Ir(111) on KBr(001) (rock salt structure) by r2SCAN+rVV10 with HSE06 band edges -> electron barrier 2.93 eV
C2H6O6Zn (P21/c) by r2SCAN+rVV10 -> electron mass (at 14° from the normal to the ab plane) 2.9 m_e, electron mass (at 14° from a) 4.5 m_e, electron mass (along b) 7.4 m_e
Pb2(HF2)(PF6)F2 (P-1) by r2SCAN+rVV10 -> energy above hull 0.0 meV/atom, cohesive energy 4.13 eV/atom, density 5.91 g/cm³, formation energy with spin-orbit coupling -2.577 eV/atom
Cs2AuBi (Cmme) by r²SCAN -> net moment 0.0 μB per atom